DFT results

DFT-r2SCAN predicts that the (101) surface of GdPd2Ge2 (I4/mmm) (ending in Pd over Ge) has an electron work function of 4.8 eV.
DFT-r2SCAN predicts that neutral V(Co) in SrRhCoSi2 (I-4m2) (25-atom simulation cell) has a mean outward relaxation of the nearest neighbours around the defect of -0.085 Å and a largest displacement of a host atom of 0.180 Å.